{"compound": "ZrMgN2", "space_group": "R-3m", "system": "biaxially strained by -1% in the (0001) plane", "method": "PBEsol", "strain energy Es [meV atom⁻¹]": 3.830, "⟨σ∥⟩ (tension positive) [GPa]": -5.275}
{"compound": "Hf2CuAu3", "space_group": "P4mm", "method": "r2SCAN", "logarithmic derivative of the magnetic moment with respect to volume": 0.19, "bulk modulus [GPa]": 162}
{"compound": "MgCeCl6", "space_group": "C2/m", "method": "r²SCAN+rVV10", "ΔE_hull [meV atom⁻¹]": 53, "E_coh per atom [eV/atom]": 3.97, "D_calc [g/cm³]": 2.96}
{"compound": "Ir3Ga", "space_group": "Pm-3m", "method": "r2SCAN", "D_calc [g/cm³]": 18.86, "E_coh per atom [eV/atom]": 6.10, "electronic density of states at the Fermi level N(EF) [per eV per atom]": 1.16}
{"compound": "(110)-oriented orthorhombic RuB2 surface", "system": "outermost layer B, subsurface Ru", "method": "r2SCAN", "outward displacement of the outermost B atoms relative to the slab centre [Å]": -0.14}
{"compound": "BiGeTe3", "space_group": "P-31m", "system": "I_Te, optimal growth conditions for forming the defect", "method": "r²SCAN+rVV10 with HSE06 band edges", "ΔHf (EF = E_VBM + Eg/2) [eV]": 1.09}
{"compound": "Ir2Ca3Ge4", "space_group": "C2/m", "method": "r2SCAN", "occupation n_5d per Ir atom": 8.2, "occupied Ir 5d band center relative to the Fermi level [eV]": -3.05, "occupation n_4s per Ge atom": 1.6, "occupied Ge 4s band center relative to the Fermi level [eV]": -8.86, "occupation n_4p per Ge atom": 3.2, "occupied Ge 4p band center relative to the Fermi level [eV]": -3.14}
{"compound": "Pt3Ge", "space_group": "Cmcm", "method": "r2SCAN", "avg. Bader charge (Pt) [e]": -0.28, "avg. Bader charge (Ge) [e]": 0.83}
{"compound": "ordered GaTe0.125Se0.875", "space_group": "P3m1", "system": "uniaxial strain ε = +1.5% along [11-20]", "method": "r²SCAN+D3(BJ)", "min. optical phonon freq. at Γ (imag. as negative) [cm-1]": 11.24}
{"compound": "RuNiSi", "space_group": "P4/nmm", "system": "on the lattice of PtNiSi", "method": "PET-OMat-S (machine-learned potential)", "single-crystal elastic constant C11 [GPa]": 171.4, "single-crystal elastic constant C12 [GPa]": 220.2, "single-crystal elastic constant C13 [GPa]": 153.8, "single-crystal elastic constant C33 [GPa]": 296.8, "single-crystal elastic constant C44 [GPa]": 65.78}
{"compound": "YbCsBr3", "space_group": "Pm-3m", "method": "r²SCAN+rVV10 shifted to the HSE06 gap", "direct optical absorption onset E_onset at 10 μm⁻¹ [eV]": 3.60, "589 nm absorption coefficient due to k-conserving transitions [per μm]": 0.00, "theoretical maximum power conversion efficiency of a 0.5 μm thick solar cell from direct absorption [%]": 2.7}
{"compound": "FeCdTlF6", "space_group": "P-31c", "method": "r²SCAN+U", "enthalpy of formation [eV/atom]": -2.42}
{"compound": "(010)-oriented ZnCu2SiTe2Se2 surface", "space_group": "Fmm2", "system": "outermost layer a half-occupied layer of Cu2Te2, subsurface ZnSiSe2", "method": "r2SCAN", "outward displacement of the outermost Te atoms relative to the slab centre [Å]": 0.31, "outward displacement of the outermost Cu atoms relative to the slab centre [Å]": -0.78}
{"compound": "Al0.125Ga0.875N/Al0.75Ga0.25N heterojunction grown on AlN(0001)", "method": "HSE06+SOC", "remark": "this method failed a lab check: barrier for holes", "valence band discontinuity ΔEv (positive if higher in the first layer) [eV]": 0.645}
{"compound": "NbTe4", "space_group": "P4/mcc", "method": "r²SCAN+rVV10", "interband contribution to ε2 at 3 eV": 15, "interband contribution to ε2 at 5 eV": 8.7}
{"compound": "C8H16CuN6O7", "space_group": "P-1", "method": "r²SCAN+rVV10", "avg. Bader charge (Cu) [e]": 1.19, "avg. Bader charge (C) [e]": 0.79, "avg. Bader charge (O) [e]": -1.25, "avg. Bader charge (N) [e]": -0.99, "avg. Bader charge (H) [e]": 0.45}
{"compound": "Al2Ba3S6", "space_group": "C2/c", "method": "r²SCAN+rVV10 and r²SCAN", "Fröhlich coupling constant α for electrons": 3.72, "Eb (electron polaron) [meV]": 109, "effective mass of the electron polaron [m₀]": 3.8, "Fröhlich α (holes)": 3.71, "Eb (hole polaron) [meV]": 109, "average LO phonon energy [meV]": 28}
{"compound": "AuIr3", "space_group": "R-3m", "method": "LDA", "electronic DOS in a window of about ±0.2 eV centered on the Fermi energy [states/eV per atom]": 0.887, "mean Fermi speed [10⁵ m/s]": 5.402}
{"compound": "Ba3Si2B6O16", "space_group": "P-1", "system": "Be_B, 2i site at (0.32, 0.76, 0.3), under the growth conditions most favorable for the defect", "method": "r²SCAN with HSE06 band edges", "ΔHf (EF = E_VBM + Eg/2) [eV]": -0.88}
{"compound": "(100)-oriented FeB surface", "space_group": "Cmcm", "system": "5.7 Å thick film", "method": "PBEsol+DMFT", "largest persistent d-electron local moment in the paramagnet [μB]": 1.653, "largest instantaneous d-shell magnetic moment [μB]": 2.223}
{"compound": "MnIBr2", "space_group": "Cm", "method": "r²SCAN+U+rVV10", "magnitude of the I quadrupole coupling constant [MHz]": 790, "position of the highest-frequency peak in the iodine NQR spectrum [MHz]": 230}
{"compound": "(001)-oriented MgKP surface", "space_group": "P4/nmm", "method": "band alignment (HSE06, as a correction to r²SCAN+rVV10)", "energy difference EC − E(H⁺/H₂) at pH 7 (HSE06, vacuum scale) [eV]": 4.72, "band-edge overpotential for oxygen evolution χ(O₂) at pH 7 (HSE06) [eV]": -3.06, "minimum HSE06 band-edge margin of the lowest-energy surface for straddling the water redox potentials at neutral pH [eV]": -3.06}
{"compound": "Zr2BCl2", "space_group": "R-3m", "method": "r²SCAN+rVV10", "EFG tensor eigenvalue Vzz for Zr [×10²¹ V/m²]": 0.62, "EFG asymmetry parameter η at the Zr site": 0.00, "magnitude of the Zr quadrupole coupling constant [MHz]": 2.63, "position of the highest-frequency peak in the zirconium NQR spectrum [MHz]": 0.788, "EFG tensor eigenvalue Vzz for B [×10²¹ V/m²]": 0.04, "EFG asymmetry parameter η at the B site": 0.00}
{"compound": "(112)-oriented Cu2CsF6 surface", "space_group": "I41/amd", "method": "r²SCAN+rVV10", "remark": "perhaps lowered by a distortion", "γ_surf [J m-2]": 0.61}